cubic BaMgO6TaY (F-43m)
functional: BEEF-vdW
ΔHf: -3.0 eV per atom

tetragonal Ti-In compound Ti3In (P4/mmm)
functional: HSE06 hybrid DFT
atomic volume: 18 A^3/atom

rhombohedral Sc-Mg-Hf compound Sc2MgHf (R3m)
functional: r2SCAN meta-GGA
ΔHf: 0.0 eV per atom

MgCd3S4 (P-4m2), Se substituting for S (next to 2 Cd and 2 Mg), 1 in 16
functional: r2SCAN+D4
remark: doubtful: it includes the strain energy of another functional's geometry
substitution energy E_sub: 0.4 eV

SiS2-type beryllium iodide, Cu-for-Be substitution
functional: r2SCAN+rVV10 with HSE06 band edges
unpaired electron count at charge 0: 1
unpaired electron count at charge -1: 0.00

tetragonal Sr-Ni-Rh-Ga compound Sr2NiRh3Ga4 (P-4m2)
functional: r2SCAN meta-GGA
density of states at the Fermi energy: 0.40 per eV per atom

Pd3Tl2Se2 (R-3m)
functional: r2SCAN meta-GGA
Bader volume averaged over Pd sites: 17.7 Å³
Bader volume averaged over Tl sites: 23.6 Å³
Bader volume averaged over Se sites: 24.3 Å³

monoclinic Cr-Pd-Cu compound CrPd6Cu2 (C2/m)
functional: r2SCAN meta-GGA
magnetization M: 0.0 μB/atom

orthorhombic Zr3Rh2Si3 (zirconium rhodium silicide) (Cmcm)
functional: r2SCAN meta-GGA
ρλ along the worst axis: 20.4 ×10⁻¹⁶ Ω m²

AgMnO4 (P21/c), interstitial H, in equilibrium with the phases into which the crystal would decompose
functional: r2SCAN with HSE06 band edges
remark: further charges may be stable
formation energy in the +1 charge state with the Fermi level at the valence band maximum: -0.06 eV

O1-nickel dioxide
functional: rVV10
remark: doubtful: it relaxed to a cell whose proportions differ from the given one's by over 8%
ΔHf: -0.9 eV per atom

trigonal Ga-Al compound Ga7Al2 (P-31m)
functional: r2SCAN meta-GGA
volume-normalised absorption cross-section of a small spherical particle in water over 400–700 nm: 1.4 μm²/μm³
volume-normalised absorption cross-section of a small spherical particle in water over 700–1350 nm: 0.41 μm²/μm³